First-principles data

With r2SCAN+rVV10, we obtain for Tl6Sr7Br2 (Fm-3m) a crystallographic density Dx of 6.25 g/cm^3, an energy above the convex hull of competing phases of 177 meV atom⁻¹, an E_coh of 2.78 eV/atom and a total density of states (TDOS) at EF of 0.61 per eV per atom.
Calculations on W2NaO6 (Fm-3m) with r²SCAN yield a crystallographic density Dx of 7.18 g/cm^3, an energy above the convex hull of competing phases of 2 meV atom⁻¹, an E_coh of 6.12 eV/atom and a total density of states (TDOS) at EF of 0.15 per eV per atom.
With PBE, we obtain for PbAu2La2 (P4/mbm) a crystallographic density Dx of 10.54 g/cm^3, an E_coh of 4.31 eV/atom and a total density of states (TDOS) at EF of 0.62 per eV per atom.
Calculations on RaNaSF (P4/nmm) with r²SCAN yield a crystallographic density Dx of 5.20 g/cm^3, an energy above the convex hull of competing phases of 40 meV atom⁻¹ and an E_coh of 4.16 eV/atom.